First-principles data

formula, space group, system, method, result, experimental value
AlMo₃, Fm3̄m, -, PBEsol+DMFT, Sommerfeld coefficient γ 9.048 mJ/(mol K²), -
Y₅Sc₄, Fmmm, -, DFT-r2SCAN, ΔE_hull 95 meV atom⁻¹; cohesion energy 3.98 eV/atom; electronic density of states at the Fermi level N(EF) 1.00 per eV per atom; unrenormalised electronic heat capacity coefficient 21.24 mJ/(mol K²); mass per unit volume 3.87 g/cm³, -
TaWO₄, -, "thin film exposing the (100) face, thickness ≈ 8 Å, indexed as {001} in the underlying tetragonal cell, Nb substituted for the outermost Ta", PBEsol+DMFT, Sommerfeld coefficient γ 5.304 mJ/(mol K²), -
Sc₃Ir₅Si₂, P4/mbm, -, DFT-r2SCAN, ΔE_hull 19 meV atom⁻¹; cohesion energy 6.75 eV/atom; electronic density of states at the Fermi level N(EF) 0.24 per eV per atom; unrenormalised electronic heat capacity coefficient 5.7 mJ/(mol K²); mass per unit volume 12.2 g/cm³; spin-orbit-corrected formation energy per atom -1.027 eV/atom, -
CoIn2, P4/mmm, -, PBEsol+DMFT, Sommerfeld coefficient γ 6.747 mJ/(mol K²), -
KAu(NO₃)₄, P2₁/c, -, DFT-r2SCAN, vibrational contribution to the entropy at 50 K 77 J/(mol K); vibrational contribution to the entropy at 100 K 173 J/(mol K); vibrational contribution to the entropy at 200 K 313 J/(mol K); vibrational contribution to the entropy at 298 K 416 J/(mol K); vibrational contribution to the entropy at 600 K 644 J/(mol K); vibrational contribution to the entropy at 1000 K 846 J/(mol K), -
TiNb₂Mo₆, P1̄, -, PBEsol+DMFT, Sommerfeld coefficient γ 16.002 mJ/(mol K²), -
Pt₃In₅Sn, C2/c, -, DFT-r2SCAN, ΔE_hull 0.0 meV atom⁻¹; cohesion energy 4.18 eV/atom; electronic density of states at the Fermi level N(EF) 0.34 per eV per atom; unrenormalised electronic heat capacity coefficient 7.29 mJ/(mol K²); mass per unit volume 10.77 g/cm³; spin-orbit-corrected formation energy per atom -0.578 eV/atom, -
Ag₂MgAlSe₄, I4̄, -, r2SCAN+rVV10, ΔE_hull 92 meV atom⁻¹; cohesion energy 3.50 eV/atom; electronic density of states at the Fermi level N(EF) 0.92 per eV per atom; unrenormalised electronic heat capacity coefficient 17.36 mJ/(mol K²); mass per unit volume 4.81 g/cm³, -
Cs3CdBr5, I4/mcm, -, r2SCAN+rVV10, "constant-volume heat capacity (Cv, 50 K) 157.5 J/(mol K); constant-volume heat capacity (Cv, 100 K) 198.9 J/(mol K); constant-volume heat capacity (Cv, 200 K) 216.9 J/(mol K); constant-volume heat capacity (Cv, 298 K) 221.4 J/(mol K); constant-volume heat capacity (Cv, 600 K) 223.2 J/(mol K); constant-volume heat capacity (Cv, 1000 K) 224.1 J/(mol K)", -
anorpiment (arsenic trisulfide) (As2S3), -, -, r2SCAN+rVV10, vibrational contribution to the entropy at 50 K 24.5 J/(mol K); vibrational contribution to the entropy at 100 K 60.0 J/(mol K); vibrational contribution to the entropy at 200 K 119.0 J/(mol K); vibrational contribution to the entropy at 298 K 161.5 J/(mol K); vibrational contribution to the entropy at 600 K 244.0 J/(mol K); vibrational contribution to the entropy at 1000 K 306.5 J/(mol K), As2S3 (phase not stated): standard entropy = 163.6 J/(mol K) (298 K)
Ge₃Se₂S, C2/m, -, DFT-r2SCAN, ΔE_hull 128 meV atom⁻¹; cohesion energy 3.41 eV/atom; electronic density of states at the Fermi level N(EF) 0.002 per eV per atom; unrenormalised electronic heat capacity coefficient 0.030 mJ/(mol K²); mass per unit volume 5.28 g/cm³, -